Calculated properties

- monoclinic hafnium oxide, In_Hf–C_O complex: HSE net spin moment (charge +3) 0 μB, net spin moment (charge 0) 1 μB, net spin moment (charge -3) 0 μB
- beta-Si3N4 (P63/m), O on N's site next to a vacancy of N: HSE (remark: the host may rearrange around O_N–v_N(-3)) net spin moment (charge -3) 1 μB
- α-alumina, Hf_Al–C_Al complex: HSE (remark: C_Al–Hf_Al(-4) can rearrange into a lower defect; C_Al–Hf_Al(-4) has rearranged away from the named sites; the host may rearrange around C_Al–Hf_Al(-4); C_Al–Hf_Al(-4) may not be converged) net spin moment (charge -4) 0 μB